DFT results

r2SCAN meta-GGA gives RbGaMo2O8 (space group P-3m1) an energy above hull of 0.0 meV/atom, a cohesive energy of 5.30 eV/atom and a density of 3.81 g/cm³.
r2SCAN+U and HSE06 predicts that CoMgSrF$_6$ (space group P$\bar{3}$1c, no. 163) has a highest polar longitudinal frequency of 535 cm-1.